Computed values

When TlAsF4 (#5) is calculated with r²SCAN, the energy above hull is 8 meV/atom, the cohesive energy is 3.57 eV/atom, the density is 5.26 g/cm³ and the formation energy with spin-orbit coupling is -2.128 eV/atom.
We ran r²SCAN+U+rVV10 on KAgMnBr6 (P312) and found that its electron mass (in the ab plane) is 3.2 m_e.
We ran GGA-PBEsol on MgIn2SeSTe2 (#8) and found that its energy relative to the P1 order with 67% unlike pairs is 12.26 meV/atom.
We ran r²SCAN on RbSnIO6 (#182) (at 600 K) and found that its frequency below which heat is carried in 100 nm grains (50%) is 72 cm-1 and its frequency below which heat is carried in 100 nm grains (90%) is 241 cm-1.
We ran the study of a defect (r²SCAN, along one configuration coordinate) on As on O's site in Ba2V2O7 (P-1) and found that its width of the defect's emission band at half its height, at 300 K is 0.56 eV and its defect's Huang-Rhys factor is 13.6.
When Ba2LuO3Br (#129) is calculated with r²SCAN, the mean electron mass is 0.75 m_e.
We ran r²SCAN + spin-orbit coupling on electrons in YGaI (#164) (remark: The undoped crystal's own electrons and holes change the coefficient by 10 μV/K or more up to 10²⁰ per cm³ at 300 K, up to 10²¹ at 600 K and up to 10²¹ at 900 K, and the second set's often at heavier doping and lower temperature too. Those values hang on the overlap, and on giving electrons and holes the same relaxation time. r2SCAN can close a real gap. HSE06 gives these bands no gap) and found that its Seebeck coefficient at 900 K (doping 1e+18 per cm³) is -75 μV/K, its Seebeck coefficient at 900 K (doping 1e+19 per cm³) is -75 μV/K, its Seebeck coefficient at 900 K (doping 1e+20 per cm³) is -76 μV/K and its Seebeck coefficient at 900 K (doping 1e+21 per cm³) is -63 μV/K.
When SrDy2S4 (#62) is calculated with r²SCAN, the electron Frohlich coupling is 1.81, the electron polaron binding is 63 meV, the electron polaron mass is 0.75 m_e, the hole Frohlich coupling is 2.51, the hole polaron binding is 91 meV and the mean longitudinal polar phonon is 34 meV.
When Ca2ZnNAs (010) (#11) (3.8 Å film) is calculated with HSE, the calculated band gap is 1.1 eV.
We ran r²SCAN on Y8P3OSe4 (R-3m) and found that its unscreened plasma energy of free electrons is 3.26 eV, its least unscreened plasma energy over polarisations is 2.61 eV, its lowest plasmon is 16.69 eV, its plasmonic quality −ε1/ε2 at 633 nm is 0.20, its sunlight absorbed by an opaque piece is 54 % and its daylight through a 10 nm film is 73 %.
We ran r²SCAN with HSE06 band edges on H_i in TiSn2O4 (#135) (in the growth that favours it most) and found that its formation energy with Fermi level at valence band top (charge -1) is 3.38 eV.
When MgYIr4 (#216) is calculated with r²SCAN+SOC, the density of states within about 0.2 eV of the Fermi level is 0.892 states/eV per atom.
We ran HSEsol on CaReF6 (#148) (+2% biaxial strain in the (11-20) plane, other dimensions held) and found that its lowest optical phonon at the zone centre (negative if imaginary) is 42.33 cm⁻¹.
When MgZrTeO6 (P-31c) is calculated with r²SCAN, the quadrupole coupling size (Zr) is 45.2 MHz, the highest NQR line (Zr) is 13.6 MHz, the field gradient Vzz (Te) is 2.16 ×10²¹ V/m², the field gradient's asymmetry (Te) is 0.00, the field gradient Vzz (O) is 10.5 ×10²¹ V/m² and the field gradient's asymmetry (O) is 0.37.
We ran r²SCAN on TlCuZrSe3 (#63) and found that its bulk modulus is 40 GPa.
We ran r²SCAN on K3Pu(PO4)2 (P21/m) and found that its nearest neighbours (P–O) is 1.52 Å, its nearest neighbours (Pu–O) is 2.36 Å and its nearest neighbours (K–O) is 2.64 Å.